DFT results

r2SCAN + SOC run on trigonal Ba3YFe2O9 [P3m1] finished: magneto-crystalline anisotropy energy density K_MCA = 0.044 MJ/m³, magnetocrystalline energy = 0.029 meV per magnetic atom, spin-only saturation magnetization μ₀M_s = 0.22 T
r2SCAN + SOC run on hexagonal CoRu3 [P6_3/mmc] finished: magneto-crystalline anisotropy energy density K_MCA = 0.12 MJ/m³, magnetocrystalline energy = 0.040 meV per magnetic atom
r2SCAN + SOC run on monoclinic Hf4Fe2Sn5 [P2/m] finished: magneto-crystalline anisotropy energy density K_MCA = 0.74 MJ/m³, magnetocrystalline energy = 0.52 meV per magnetic atom
r2SCAN + SOC run on trigonal PtCr2Te6 [P-31m] finished: magneto-crystalline anisotropy energy density K_MCA = -2.65 MJ/m³, magnetocrystalline energy = -1.9 meV per magnetic atom
r2SCAN + SOC run on orthorhombic Ta2Nb3Fe [Cmmm] finished: magneto-crystalline anisotropy energy density K_MCA = 2.03 MJ/m³, magnetocrystalline energy = 1.3 meV per magnetic atom
r2SCAN + SOC run on Mn2SiF8 [C2/m] finished: magneto-crystalline anisotropy energy density K_MCA = 0.023 MJ/m³, magnetocrystalline energy = 0.0087 meV per magnetic atom
r2SCAN + SOC run on MnRhPtIn [I-4m2] finished: magneto-crystalline anisotropy energy density K_MCA = 2.32 MJ/m³, magnetocrystalline energy = 0.91 meV per magnetic atom
r2SCAN + SOC run on tetragonal Fe3Rh4Sn [P4/mmm] finished: magneto-crystalline anisotropy energy density K_MCA = -1.22 MJ/m³, magnetocrystalline energy = -0.29 meV per magnetic atom, spin-only saturation magnetization μ₀M_s = 0.40 T
r2SCAN + SOC run on Mg2TiFeRh4 [P4/mmm] finished: magneto-crystalline anisotropy energy density K_MCA = -0.37 MJ/m³, magnetocrystalline energy = -0.26 meV per magnetic atom, spin-only saturation magnetization μ₀M_s = 0.44 T
r2SCAN + SOC run on tetragonal NiRh2Ir [I4/mmm] finished: magneto-crystalline anisotropy energy density K_MCA = 1.52 MJ/m³, magnetocrystalline energy = 0.50 meV per magnetic atom
r2SCAN + SOC run on cubic GeV4Se4S4 [F-43m] finished: magneto-crystalline anisotropy energy density K_MCA = -0.38 MJ/m³, magnetocrystalline energy = -0.15 meV per magnetic atom, spin-only saturation magnetization μ₀M_s = 0.34 T
r2SCAN + SOC run on tetragonal CaVF4 [I4_1md] finished: magneto-crystalline anisotropy energy density K_MCA = -0.048 MJ/m³, magnetocrystalline energy = -0.025 meV per magnetic atom, spin-only saturation magnetization μ₀M_s = 0.41 T
r2SCAN + SOC run on VMn6Al5 [Immm] finished: magneto-crystalline anisotropy energy density K_MCA = 0.036 MJ/m³, magnetocrystalline energy = 0.0053 meV per magnetic atom, anisotropy field Ba = 0.074 T, magnetic hardness parameter κ = 0.17, upper limit of the energy product = 67 kJ/m³, spin-only saturation magnetization μ₀M_s = 1.21 T
r2SCAN + SOC run on monoclinic MnAu6Sn [C2/m] finished: magneto-crystalline anisotropy energy density K_MCA = 0.40 MJ/m³, magnetocrystalline energy = 0.36 meV per magnetic atom, anisotropy field Ba = 2.7 T, magnetic hardness parameter κ = 1.94, upper limit of the energy product = 26 kJ/m³, spin-only saturation magnetization μ₀M_s = 0.36 T
r2SCAN + SOC run on tetragonal Fr4Mn3F10 [I4/mmm] finished: magneto-crystalline anisotropy energy density K_MCA = 0.030 MJ/m³, magnetocrystalline energy = 0.019 meV per magnetic atom
r2SCAN + SOC run on trigonal MnCo3Ge2 [P-3m1] finished: magneto-crystalline anisotropy energy density K_MCA = -0.21 MJ/m³, magnetocrystalline energy = -0.024 meV per magnetic atom, spin-only saturation magnetization μ₀M_s = 1.02 T